DFT results

r2SCAN predicts that Li2PtAl (F-43m) has a theoretical E_gap of 0.00 eV. PBE predicts that zinc-blende cadmium telluride has a theoretical E_gap of 0.60 eV. Experimentally, CdTe (F-43m) has a band gap of 1.44 eV (β, 300 K). GLLB-SC gives ordered GeS0.5Te0.5 (R3m) (+0.5% biaxial strain in the (0001) plane) a theoretical E_gap of 1.01 eV. PBEsol predicts that Ti2O3 (titanium(III) oxide) (P-3m1) has a theoretical E_gap of 0.00 eV. As measured, Ti2O3 (corundum, R-3c) has a band gap of 0.1 eV (approximate, low-temperature insulating phase). vdW-DF3-opt2 predicts that Tl3NbMo2S6 (P-62m) has a theoretical E_gap of 0.00 eV. HSE06 gives LuBO3 (lutetium borate) (P6322) a theoretical E_gap of 7.01 eV. evGW0 gives ZnGa2SiN4 (I-42m) a theoretical E_gap of 4.46 eV. r2SCAN predicts that Ir2CuAl (P3m1) has a theoretical E_gap of 0.00 eV. PBE0 predicts that layered hexagonal scandium nitride has a theoretical E_gap of 2.15 eV. In the lab, ScN (Fm-3m) shows a band gap of 0.9 eV. GW (G0W0@LDA) predicts that rock-salt SrSe (Fm-3m) has a theoretical E_gap of 3.27 eV. Experimentally, SrSe (Fm-3m) has a band gap of 3.81 eV (NaCl structure, 2 K, indirect, X-Gamma). LDA predicts that ScAg2Mg (Fm-3m) has a theoretical E_gap of 0.00 eV. LDA gives TiRhCoAl (P4mm) a theoretical E_gap of 0.00 eV. PBEsol predicts that Ti3O (P63/mcm) has a theoretical E_gap of 0.00 eV. HSE06 predicts that La2MnH7 (R-3m) has a theoretical E_gap of 2.30 eV. PBE predicts that WTi3Se5TeS2 (P3m1) has a theoretical E_gap of 0.00 eV. HSE06 gives Cs2Po (P4/nmm) a theoretical E_gap of 2.00 eV. r2SCAN gives K2NaVO4 (I-4) a theoretical E_gap of 4.30 eV. DD-r²SCANH with spin-orbit coupling predicts that Cs2Al2O(AsO4)2 (P-1) has a theoretical E_gap of 8.40 eV. HSE06 gives Na2CoH5 (P4/mmm) a theoretical E_gap of 2.71 eV. HSE06 predicts that CsAlTe2 (I4/mcm) has a theoretical E_gap of 2.74 eV. PBE predicts that lime (calcium oxide) has a theoretical E_gap of 3.69 eV. In experiments on it, the band gap is 6.9 eV (direct, from optical data). r²SCAN+rVV10 gives Ga3AsSb2 (Imm2) (+1% uniaxial strain along [010], other dimensions held) a theoretical E_gap of 0.00 eV. HSE06 predicts that RbPaS3 (P63/mmc) has a theoretical E_gap of 2.02 eV. HSE06 predicts that K2Pd(CN)4 (potassium tetracyanopalladate(II)) (P-1) has a theoretical E_gap of 5.47 eV.